Computed values

Ti$_4$Ru$_3$Ir (No. 47)
functional: r²SCAN
interband ε2 (3 eV): 28
interband ε2 (5 eV): 15

ScMgCuGa (No. 216)
functional: r²SCAN
interband ε2 (0.5 eV): 15
interband ε2 (0.75 eV): 18
interband ε2 (1 eV): 31
interband ε2 (1.25 eV): 32
interband ε2 (1.5 eV): 18
interband ε2 (2 eV): 11

UIr$_2$Ge$_2$ (No. 129)
functional: r²SCAN
interband ε2 (0.5 eV): 65
interband ε2 (0.75 eV): 56
interband ε2 (1 eV): 37
interband ε2 (1.25 eV): 21
interband ε2 (1.5 eV): 21
interband ε2 (2 eV): 17

Sc$_4$GaAsTe$_2$ (No. 10)
functional: r²SCAN
interband ε2 (3 eV): 11
interband ε2 (5 eV): 8.5

LaPtAgAl$_5$ (No. 44)
functional: r²SCAN
interband ε2 (0.5 eV): 44
interband ε2 (0.75 eV): 25
interband ε2 (1 eV): 26
interband ε2 (1.25 eV): 25
interband ε2 (1.5 eV): 28
interband ε2 (2 eV): 29

MnNiZnGa (No. 216)
functional: r²SCAN
interband ε2 (0.5 eV): 15
interband ε2 (0.75 eV): 10
interband ε2 (1 eV): 8.4
interband ε2 (1.25 eV): 8.4
interband ε2 (1.5 eV): 9.0
interband ε2 (2 eV): 7.8

Mg3Pd4Bi (R-3m)
functional: r²SCAN
interband ε2 (3 eV): 10
interband ε2 (5 eV): 5.9

YNi2Cu (R-3m)
functional: r²SCAN
interband ε2 (0.5 eV): 71
interband ε2 (0.75 eV): 52
interband ε2 (1 eV): 21
interband ε2 (1.25 eV): 21
interband ε2 (1.5 eV): 24
interband ε2 (2 eV): 18

LaNiAu (No. 14)
functional: r²SCAN
interband ε2 (0.5 eV): 69
interband ε2 (0.75 eV): 39
interband ε2 (1 eV): 29
interband ε2 (1.25 eV): 28
interband ε2 (1.5 eV): 26
interband ε2 (2 eV): 21

Na$_3$Tl$_5$ (No. 139)
functional: r²SCAN
interband ε2 (3 eV): 3.1
interband ε2 (5 eV): 3.0

In$_2$Nb$_3$S$_6$ (No. 155)
functional: r²SCAN+rVV10
interband ε2 (3 eV): 13
interband ε2 (5 eV): 13

SrCaAu$_2$ (No. 38)
functional: r²SCAN
interband ε2 (0.5 eV): 31
interband ε2 (0.75 eV): 35
interband ε2 (1 eV): 27
interband ε2 (1.25 eV): 17
interband ε2 (1.5 eV): 12
interband ε2 (2 eV): 5.9

BiNb$_3$Te$_3$ (No. 176)
functional: r²SCAN+rVV10
interband ε2 (0.5 eV): 38
interband ε2 (0.75 eV): 22
interband ε2 (1 eV): 13
interband ε2 (1.25 eV): 11
interband ε2 (1.5 eV): 13
interband ε2 (2 eV): 14

Sc$_2$IrZn (No. 123)
functional: r²SCAN
interband ε2 (3 eV): 11
interband ε2 (5 eV): 12

BaMg2In4Al (R-3m)
functional: r²SCAN
interband ε2 (0.5 eV): 109
interband ε2 (0.75 eV): 88
interband ε2 (1 eV): 39
interband ε2 (1.25 eV): 32
interband ε2 (1.5 eV): 31
interband ε2 (2 eV): 23

Sc$_3$Cu$_4$Si$_4$ (No. 71)
functional: r²SCAN
interband ε2 (3 eV): 12
interband ε2 (5 eV): 9.8

Ta$_2$Pd$_5$Pt$_5$ (No. 12)
functional: r²SCAN
interband ε2 (3 eV): 24
interband ε2 (5 eV): 7.6

YSi$_3$ (No. 63)
functional: r²SCAN
interband ε2 (3 eV): 14
interband ε2 (5 eV): 13

La2Mg4RhAu (Amm2)
functional: r²SCAN
interband ε2 (3 eV): 9.4
interband ε2 (5 eV): 4.7

Na$_3$Cu$_4$S$_4$ (No. 55)
functional: r²SCAN
interband ε2 (0.5 eV): 5.5
interband ε2 (0.75 eV): 5.3
interband ε2 (1 eV): 2.6
interband ε2 (1.25 eV): 1.2
interband ε2 (1.5 eV): 0.60
interband ε2 (2 eV): 0.61

V2Rh3Ir3 (P-6m2)
functional: r²SCAN
interband ε2 (3 eV): 31
interband ε2 (5 eV): 9.1

Y$_2$Ir$_2$In$_3$ (No. 12)
functional: r²SCAN
interband ε2 (0.5 eV): 37
interband ε2 (0.75 eV): 33
interband ε2 (1 eV): 33
interband ε2 (1.25 eV): 30
interband ε2 (1.5 eV): 17
interband ε2 (2 eV): 13

La$_3$Rh$_4$Si$_4$ (No. 71)
functional: r²SCAN
interband ε2 (0.5 eV): 61
interband ε2 (0.75 eV): 53
interband ε2 (1 eV): 47
interband ε2 (1.25 eV): 26
interband ε2 (1.5 eV): 20
interband ε2 (2 eV): 12

La$_2$Ir$_4$Sb$_3$As (No. 115)
functional: r²SCAN
interband ε2 (3 eV): 11
interband ε2 (5 eV): 8.9

YScAg$_6$ (No. 12)
functional: r²SCAN
interband ε2 (0.5 eV): 73
interband ε2 (0.75 eV): 47
interband ε2 (1 eV): 30
interband ε2 (1.25 eV): 13
interband ε2 (1.5 eV): 10
interband ε2 (2 eV): 10

ScCoNiSn (No. 216)
functional: r²SCAN
interband ε2 (0.5 eV): 12
interband ε2 (0.75 eV): 8.3
interband ε2 (1 eV): 7.1
interband ε2 (1.25 eV): 8.5
interband ε2 (1.5 eV): 21
interband ε2 (2 eV): 28

TiNbAlC (No. 186)
functional: r²SCAN
interband ε2 (3 eV): 17
interband ε2 (5 eV): 17

rhombohedral ordered Sr0.5Ca0.5YIn2 (R-3m)
functional: r²SCAN
interband ε2 (0.5 eV): 19
interband ε2 (0.75 eV): 18
interband ε2 (1 eV): 16
interband ε2 (1.25 eV): 19
interband ε2 (1.5 eV): 19
interband ε2 (2 eV): 28

hexagonal Zn3CsF9 (P6/mmm, No. 191)
functional: r²SCAN
interband ε2 (0.5 eV): 11
interband ε2 (0.75 eV): 2.7
interband ε2 (1 eV): 2.9
interband ε2 (1.25 eV): 1.4
interband ε2 (1.5 eV): 0.36
interband ε2 (2 eV): 1.5

Nb2Co2Al (P4/mbm)
functional: r²SCAN
interband ε2 (3 eV): 23
interband ε2 (5 eV): 11

Sc$_2$Mg$_2$Fe (No. 139)
functional: r²SCAN
interband ε2 (3 eV): 11
interband ε2 (5 eV): 4.4

Pd$_5$CdAl$_4$ (No. 123)
functional: r²SCAN
interband ε2 (0.5 eV): 45
interband ε2 (0.75 eV): 29
interband ε2 (1 eV): 11
interband ε2 (1.25 eV): 5.5
interband ε2 (1.5 eV): 3.4
interband ε2 (2 eV): 2.9